Simulation summary

With r2SCAN+U, we obtain for AmNp2O6 [P-3m1] a wavelength of the dip in R(λ) of 420 nm and a dip reflectance of 14 %.

With DFT (r2SCAN), we obtain for Sr2NiAuAs2 [P-6m2] a wavelength of the dip in R(λ) of 650 nm and a dip reflectance of 30 %.

Calculations on ordered ZrZnIn0.5Ga0.5 [P-6m2] with DFT (r2SCAN) yield a wavelength of the dip in R(λ) of 480 nm and a dip reflectance of 43 %.

Calculations on Zn5AuPt2 [I4/mmm] with DFT (r2SCAN) yield a wavelength of the dip in R(λ) of 420 nm and a dip reflectance of 41 %.